First-principles data

When Pd$_{4}$S (110) on TiN (100) is calculated with r²SCAN+rVV10, the ideal work of separation is 2.30 J m⁻², the shortest interfacial contact distance is 2.07 Å and the contact potential is 2.08 eV.
When TaC (100) on YB$_{2}$ (10-11) is calculated with r²SCAN+rVV10, the ideal work of separation is 2.29 J m⁻², the shortest interfacial contact distance is 1.57 Å and the contact potential is 0.189 eV.
We ran r²SCAN+rVV10 on Cu$_{2}$GeTe$_{3}$ (010) on hexagonal CdS (11-20) (remark: this method failed a lab check: work of separation) and found that its ideal work of separation is 0.35 J m⁻².
When Y$_{4}$C$_{5}$ (100) on Fe$_{4}$N (100) is calculated with r²SCAN+rVV10, the ideal work of separation is 2.52 J m⁻², the shortest interfacial contact distance is 1.99 Å and the contact potential is -0.766 eV.